DFT results

| formula | symmetry | case | functional | remark | computed band gap [eV] | experiment |
|---|---|---|---|---|---|---|
| As4GeLiSi3 | C2/m | - | DFT-HSE06 | - | 1.23 | - |
| Fe3Si | Fm-3m | -2.4% uniaxial strain along [110] | r2SCAN+rVV10 | - | 0.00 | unstrained Fe3Si (Fm-3m): band gap = 0 eV (metallic, no gap) |
| LiN2NaTi | C2/m | - | DFT-HSE06 | - | 3.02 | - |
| Cd2HgO6Zn3 | P3m1 | on the lattice of Mg2HgZn3O6 | DFT-PBEsol | - | 0.00 | - |
| InSe | I4/mcm | - | DFT-HSE06 | - | 0.25 | InSe (phase not stated): band gap = 1.26 eV (bulk) |
| C4HfSiZr2 | P3m1 | - | DFT-HSE06 | - | 1.42 | - |
| Hg2MgS3 | Cmc21 | - | DFT-HSE06 | - | 1.72 | - |
| Ba2F6Sr | Immm | - | DFT-r2SCAN | - | 7.37 | - |
| AlBe2CuTe4 | I-42m | at 3 GPa | DFT-HSE06 | - | 2.27 | - |
| Cs3KPo2 | P-4m2 | - | DFT-HSE06 | - | 2.06 | - |
| Rb2SeBr6 | Fm-3m | on the lattice of Rb2SeCl6 | DFT-PBEsol | - | 1.22 | - |
| GePdTe3 | C2/m | - | SCAN | - | 0.20 | - |
| AgBC4N4 | P-43m | +1.6% biaxial strain in the (001) plane | DFT-HSE06 | - | 6.01 | - |
| MnNi6As | Fm-3m | - | DFT-r2SCAN | - | 0.00 | - |
| CuNd2RbS3Se | Cmcm | - | DFT-HSE06 | 4f levels left out | 1.56 | - |
| FeSi2 | P4/mmm | -2% uniaxial strain along [001] | HSEsol | - | 0.00 | unstrained FeSi2 (β, Cmce): band gap = 0.85 eV (direct, approximate) |
| Al2BiSb | I-42d | - | GW (G0W0@r2SCAN) | - | 1.45 | - |
| Ba3F10Hf | Cmcm | - | DFT-HSE06 | - | 8.95 | - |
| AgSe2Tm | P-3m1 | - | DFT-r2SCAN | 4f levels left out | 1.57 | - |
| AsCsZn | P63/mmc | - | DFT-HSE06 | - | 1.13 | - |
| Ba2MnO6Ru | I4/mmm | - | DFT-HSE06 | - | 1.17 | - |
| BiCaMgO4 | Imma | - | DFT-HSE06 | - | 0.00 | - |
| BrCl5CsGaGe | P1 | - | HSE12s | - | 3.89 | - |
| SrRuSn3 | I4mm | - | DFT-PBEsol | - | 0.00 | - |
| GeMg2Se4 | I-4 | - | DFT-HSE06 | - | 2.60 | GeMg2Se4 (orthorhombic, Pnma): band gap = 2.02 eV (single crystal) |
| ordered In0.8Al0.2P0.8As0.2 | Imm2 | +3% biaxial strain in the (010) plane | r2SCANh | - | 1.29 | - |
| ordered Ga0.5Al0.5N | Pmmn | -2% biaxial strain in the (100) plane | MN12-SX | - | 4.10 | - |
| Ge2PbSnTe6 | P312 | +1% biaxial strain in the (0001) plane | DFT (LDA) | - | 0.00 | - |
| ScSi2 | I41/amd | - | DFT-HSE06 | - | 0.00 | - |
| Ba3Cu2Sb4Zn2 | P-3m1 | - | DFT-HSE06 | - | 0.00 | - |
| Br2I2Nb | Immm | - | DFT-HSE06 | - | 1.70 | - |
| RbReO4 | I41/a | - | DFT-HSE06 | - | 5.82 | - |